{"formula": "alumina", "sg": "#12", "xc": "DFT (r2SCAN)", "vibrational free energy (50 K) [meV/atom]": 91, "vibrational free energy (100 K) [meV/atom]": 91, "vibrational free energy (200 K) [meV/atom]": 86, "vibrational free energy (298 K) [meV/atom]": 76, "vibrational free energy (600 K) [meV/atom]": 15, "vibrational free energy (1000 K) [meV/atom]": -119}
{"formula": "In1 Mo3 Se3", "sg": "#176", "xc": "DFT (r2SCAN)", "vibrational free energy (50 K) [meV/atom]": 28, "vibrational free energy (100 K) [meV/atom]": 23, "vibrational free energy (200 K) [meV/atom]": 0.0, "vibrational free energy (298 K) [meV/atom]": -34, "vibrational free energy (600 K) [meV/atom]": -180, "vibrational free energy (1000 K) [meV/atom]": -433}
{"formula": "Na1 Nd2 O6 Os1", "sg": "#14", "xc": "DFT (r2SCAN)", "vibrational free energy (50 K) [meV/atom]": 60, "vibrational free energy (100 K) [meV/atom]": 58, "vibrational free energy (200 K) [meV/atom]": 47, "vibrational free energy (298 K) [meV/atom]": 28, "vibrational free energy (600 K) [meV/atom]": -66, "vibrational free energy (1000 K) [meV/atom]": -248}
{"formula": "Na6O(SO4)2", "sg": "Fm-3m", "xc": "DFT (r2SCAN)", "vibrational free energy (50 K) [meV/atom]": 75, "vibrational free energy (100 K) [meV/atom]": 73, "vibrational free energy (200 K) [meV/atom]": 63, "vibrational free energy (298 K) [meV/atom]": 45, "vibrational free energy (600 K) [meV/atom]": -45, "vibrational free energy (1000 K) [meV/atom]": -218}
{"formula": "BiTa7O19", "sg": "P-6c2", "xc": "DFT (r2SCAN)", "vibrational free energy (50 K) [meV/atom]": 68, "vibrational free energy (100 K) [meV/atom]": 66, "vibrational free energy (200 K) [meV/atom]": 56, "vibrational free energy (298 K) [meV/atom]": 39, "vibrational free energy (600 K) [meV/atom]": -51, "vibrational free energy (1000 K) [meV/atom]": -224}
{"formula": "H4 Pd1 Rb2", "sg": "#136", "xc": "DFT (r2SCAN)", "vibrational free energy (50 K) [meV/atom]": 111, "vibrational free energy (100 K) [meV/atom]": 107, "vibrational free energy (200 K) [meV/atom]": 90, "vibrational free energy (298 K) [meV/atom]": 67, "vibrational free energy (600 K) [meV/atom]": -33, "vibrational free energy (1000 K) [meV/atom]": -212}
{"formula": "Te1 V3", "sg": "#223", "xc": "DFT (r2SCAN)", "vibrational free energy (50 K) [meV/atom]": 41, "vibrational free energy (100 K) [meV/atom]": 39, "vibrational free energy (200 K) [meV/atom]": 26, "vibrational free energy (298 K) [meV/atom]": 4, "vibrational free energy (600 K) [meV/atom]": -106, "vibrational free energy (1000 K) [meV/atom]": -312}
{"formula": "wesselsite (strontium copper tetrasilicate)", "xc": "DFT (r2SCAN)", "vibrational free energy (50 K) [meV/atom]": 91, "vibrational free energy (100 K) [meV/atom]": 90, "vibrational free energy (200 K) [meV/atom]": 81, "vibrational free energy (298 K) [meV/atom]": 67, "vibrational free energy (600 K) [meV/atom]": -9, "vibrational free energy (1000 K) [meV/atom]": -160}